DFT results

Compound, Symmetry, Case, Functional, Remark, Result
Hf8Nb24BC32, R3m, no spin, r2SCAN, -, heat of formation -0.69 eV per atom
tetragonal Ba2 F1 O3 Y1, P4/nmm, -, GW (G0W0 from r²SCAN), -, calculated band gap Eg 5.63 eV
rhombohedral Ba3 Lu4 O9, R3, "Lu-on-Ba antisite defect (Lu_{Ba}), position 3a, x/a = 0, y/b = 0, z/c = 0.16", HSE06, further charges may be stable, charge-state transition level (+/-) referenced to the VBM 4.92 eV; charge-state transition level (+/-) under the CBM 0.17 eV
orthorhombic Al1 As2 In3 P2, Pmm2, -, PBEsol, -, "lowest ω_opt(Γ) (< 0 if imaginary) 46.63 cm⁻¹; Tr(κL)/3 at 300 K 16.84 W m-1 K-1; mean phonon thermal conductivity κph at 300 K, excluding phonon-isotope scattering 16.87 W m-1 K-1"
SrBiO(AsO4), P-1, -, r2SCAN, -, static dielectric constant ε0 11.8
tetragonal Be1 Hg1 Se2, I-42d, N replacing Se (N_{Se}), r²SCAN with HSE06 band edges, further charges may be stable, charge-state transition level (+/-) referenced to the VBM 0.19 eV; charge-state transition level (+/-) under the CBM 1.67 eV
tetragonal Ga1 Ge3 La2 Rh4, P-4m2, -, r2SCAN, -, electrical resistivity at 300 K 76.0 micro-ohm cm
orthorhombic Cu2 Ge1 Hg1 Se2 Te2, Fmm2, -1.6% (010) biaxial strain, PET-OMAD-S (machine-learned potential), -, mean atomic volume 24.9 Å³ per atom